Computed values

compound, symmetry, case, method, remark, result, experiment
triclinic MnInGaAlO6, "P1, triclinic", -, DFT-r2SCAN, -, ρ 5.32 g/cm³; decomposition energy (negative if stable) 61 meV/atom; atomisation energy per atom 5.18 eV atom⁻¹, -
Mg2YBiO6, R3, -, DFT-r2SCAN, -, cell volume per atom 12.2 Å3/atom, -
orthorhombic Sc4BS3, "Cmmm, orthorhombic", -, DFT-r2SCAN, -, C11 196 GPa; C12 45.0 GPa; C13 71.9 GPa; C22 219 GPa; C23 40.3 GPa; C33 206 GPa, -
Ca2RhZn, P21/m, -, DFT-r2SCAN, -, plasma frequency ω_p 3.54 eV; rms Fermi velocity ⟨v_F²⟩^(1/2) 5.62 ×10⁵ m/s; electrical resistivity times electron MFP 23.6 ×10⁻¹⁶ Ω m²; min. plasma freq. 2.63 eV; maximum plasma frequency 4.19 eV; resistivity × MFP along the best axis 17.1 ×10⁻¹⁶ Ω m², -
triclinic C8H32N4O16P4, "P-1, triclinic", -, r2SCAN+rVV10, -, C45 0.1 GPa; C46 -0.8 GPa; C56 -2.8 GPa, -
Ra2MgCaSe4, P2/m, on the lattice of Ba2MgCaSe4, DFT-r2SCAN, -, static k value 14.7, -
α-TaO(PO4), -, conduction electrons, HSE06 + SOC, -, peak thermoelectric power factor per relaxation time at room temperature 22 ×10¹⁰ W/(m K² s); peak thermoelectric power factor per relaxation time at 600 K 47 ×10¹⁰ W/(m K² s); peak thermoelectric power factor per relaxation time at 900 K 64 ×10¹⁰ W/(m K² s), -
Sr0.5Pb0.5HfO3/BaSn0.5Ge0.5O3 on PbHf0.25Sn0.75O3(001), -, -, a dielectric-dependent hybrid + SOC, this method failed a lab check: barrier for electrons, conduction band offset ΔE_c (positive if lower in Sr0.5Pb0.5HfO3) -3.38 eV, -
orthorhombic Nb5Ru6Pd, "Immm, orthorhombic", -, DFT-r2SCAN, -, cell volume per atom 15.6 Å3/atom, -
hexagonal RbCr3Se3, "P6_3/m, hexagonal", -, DFT-r2SCAN, -, Weiss temperature θ_W -1460 K; maximum magnon velocity v_max 74 km s⁻¹; slowest spin-wave velocity v_sw 9.7 km s⁻¹, -
rhombohedral ordered SnSe0.5S1.5, "R-3m, rhombohedral", "+2.4% (0001) biaxial strain, out-of-plane dimension fixed", DFT-r2SCAN, doubtful, static k value 13.8, -
monoclinic La2YScTe4, "P2/m, monoclinic", -, r2SCAN+rVV10, -, free-carrier plasma energy without interband screening 4.61 eV; minimum unscreened plasma energy over polarizations 4.50 eV; energy of the lowest-lying plasmon 15.06 eV; localized surface plasmon resonance quality factor −ε_1/ε_2 at 633 nm 0.16; fraction of incident sunlight absorbed by an opaque specimen 50 %; daylight transmission at 10 nm thickness 75 %, -
triclinic C11H9F3N4O2, "P-1, triclinic", -, r2SCAN+rVV10, -, electron effective mass along a 5.9 m0, -
monoclinic C9H12N2O5, "P2_1, monoclinic", -, r2SCAN+rVV10 shifted to the HSE06 gap, -, static index of refraction (electronic only) 1.67; high-frequency dielectric constant 2.80; refractive index at a wavelength of 589 nm 1.69; optical anisotropy Δn in the long-wavelength limit 0.182; refractive-index anisotropy at 589 nm 0.196; Abbe number 50, -
rhombohedral ScZr2, "R-3m, rhombohedral", spin-orbit: if heavy, isotropic Eliashberg theory in r2SCAN, -, isotropic Eliashberg T_c 8.1 K, -
monoclinic ordered PbSe1.5S0.5, "Pm, monoclinic", -, DFT-HSE06, doubtful: the cell and its end members may not have kept one structure, ΔE_mix vs. Pnnm PbSe2 and Pnnm PbS2 4.913 meV/atom, -
triclinic Au2HfO5, "P1, triclinic", -, DFT-r2SCAN, -, calculated band gap 1.38 eV, -
Ti3Au4Al2, P-3m1, -, DFT-r2SCAN, -, plasma frequency ω_p 3.14 eV; rms Fermi velocity ⟨v_F²⟩^(1/2) 3.91 ×10⁵ m/s; electrical resistivity times electron MFP 20.8 ×10⁻¹⁶ Ω m²; min. plasma freq. 3.02 eV; maximum plasma frequency 3.20 eV; resistivity × MFP along the best axis 20.3 ×10⁻¹⁶ Ω m², -
Ca2AlSi2, P4/mbm, -, DFT-r2SCAN, -, 400–700 nm absorption cross section per volume of a sphere in water in the small-particle limit 13 μm²/μm³; 700–1350 nm absorption cross section per volume of a sphere in water in the small-particle limit 6.5 μm²/μm³, -
triclinic CuCoBrCl3, "P1, triclinic", -, r2SCAN+U+rVV10, -, electron effective mass m* 6.00 m0, -
amorphous Ge27Te46Se27, -, -, r2SCAN with HSE06's shift, a learned potential made the glass, refractive index (1550 nm) 3.435, -
monoclinic C6H14F4HfN2O2, "C2/c, monoclinic", -, r2SCAN+rVV10 shifted to the HSE06 gap, -, static index of refraction (electronic only) 1.57; high-frequency dielectric constant 2.46; refractive index at a wavelength of 589 nm 1.58; optical anisotropy Δn in the long-wavelength limit 0.066; refractive-index anisotropy at 589 nm 0.075; Abbe number 51, -
tetragonal Cs3Sn2I5Cl2, "I4/mmm, tetragonal", -, r2SCAN+rVV10, -, number of 5p electrons per cesium atom in filled states 6.0; occupied Cs 5p band centre relative to the VBM -9.24 eV; number of 5s electrons per tin atom in filled states 1.9; occupied Sn 5s band centre relative to the VBM -6.21 eV; number of 5p electrons per tin atom in filled states 1.7; number of 5p electrons per iodine atom in filled states 5.4, -
triclinic C12H12BF2N3O, "P-1, triclinic", -, r2SCAN+rVV10, -, C44 3.9 GPa; C55 6.6 GPa; C66 5.2 GPa; C14 -0.4 GPa; C15 5.4 GPa; C16 -0.2 GPa, -
orthorhombic NiSc, "Cmcm, orthorhombic", -, DFT-r2SCAN, -, bulk modulus 102 GPa, -
orthorhombic ScTi2N3, "Immm, orthorhombic", -, DFT-r2SCAN, -, square root of the a-axis mean-square displacement of N at 298 K 0.058 Å; rms displacement of N along the b axis at 298 K 0.058 Å; rms vibrational amplitude of nitrogen in the c direction at 298 K 0.058 Å, -
Ba2MgAu, Amm2, -, DFT-r2SCAN, -, N(E_F) including spin-orbit coupling 0.70 per eV per atom, -
cubic U3Si, -, -, DFT-r2SCAN, -, 400–700 nm absorption cross section per volume of a sphere in water in the small-particle limit 10 μm²/μm³; 700–1350 nm absorption cross section per volume of a sphere in water in the small-particle limit 2.4 μm²/μm³, -
hoernesite (Mg3(AsO4)2·8H2O), -, -, r2SCAN+rVV10, -, E_hull 0.0 meV/atom; atomisation energy per atom 4.07 eV atom⁻¹; ρ 2.71 g/cm³, density = 2.6 g/cm³ (hoernesite)
SrBiNbO6, P-31c, -, r2SCAN + SOC, -, valence-band spin splitting 0.00 meV; spin-splitting parameter α of the valence band 0.00 eV Å; SOC-induced conduction-band spin splitting 0.00 meV; spin-splitting strength α in the conduction band 0.00 eV Å, -
rhombohedral BaCa2V2O8, "R-3, rhombohedral", -, DFT-r2SCAN, -, rate of change of the band gap with pressure 8.1 meV/GPa; calculated ∂E_g/∂(ln V) -0.72 eV; calculated volume deformation potential of the minimum direct band gap -0.86 eV; modulus of hydrostatic compression 88.7 GPa, -
tetragonal In(110) on top of hexagonal Os(0001), -, -, r2SCAN+rVV10, -, work of separation (WoS) 2.92 J m-2; closest atomic contact across the interface 2.74 Å; contact potential difference -1.41 eV, -